First-principles data

## AlInMg$_2$ in P4/mmm
DFT (r2SCAN) results
Re(ε) at 633 nm: -37
imaginary part of the dielectric constant at a wavelength of 633 nm: 36

## Mo$_2$Si$_4$TaTi in Pmm2, uniaxial [010] strain of +3%
PET-OMAD-S (machine-learned potential) results
frequency of the lowest Γ-point optical mode (negative values denote imaginary frequencies): 111.7 cm-1

## Sn4S5Se2Te in P3m1
DFT (LDA) results
remark: doubtful: it includes the strain energy of another functional's geometry
formation enthalpy: -0.42 eV/atom

## Ti2CuPb in P4/mmm
HSE12s results
frequency of the lowest Γ-point optical mode (negative values denote imaginary frequencies): 80.75 cm-1